With AMSET without the carriers' screening of phonons (r2SCAN's bands fitted to HSE06's, with spin-orbit coupling), we obtain for Al8SbAs7 (F-43m) a μn at 600 K from AMSET of 160 cm²/(V s), a peak n-type thermoelectric power factor S²σ at 600 K from AMSET of 13.9 μW/(cm K²), a S (AMSET, ne = 10¹⁹ cm⁻³, T = 600 K) of -237 μV K⁻¹, a maximum n-type thermoelectric figure of merit at 600 K for an assumed κL of 0.43, an electron drift mobility along the second-best axis at T = 600 K from AMSET of 160 cm²/(V s) and an electron POP scattering rate at 600 K (undoped crystal) of 33.5 per ps.
With AMSET without the carriers' screening of phonons (r2SCAN's bands fitted to HSE06's, with spin-orbit coupling), we obtain for CuGaSiSe4 (I-4) a μn at 600 K from AMSET of 105 cm²/(V s), a peak n-type thermoelectric power factor S²σ at 600 K from AMSET of 8.7 μW/(cm K²), a S (AMSET, ne = 10¹⁹ cm⁻³, T = 600 K) of -233 μV K⁻¹, a maximum n-type thermoelectric figure of merit at 600 K for an assumed κL of 0.34, an electron drift mobility along the second-best axis at T = 600 K from AMSET of 128 cm²/(V s) and an electron POP scattering rate at 600 K (undoped crystal) of 56.6 per ps.